Computed values

Cs2Cd6As5 (R3m, no. 160); DFT-r2SCAN; cell volume (hexagonal axes, Z = 3) 1165 Å³
C14 Laves phase TiFe2 (P63/mmc); DFT-PBEsol; unit cell volume (Z = 4) 142.4 Å³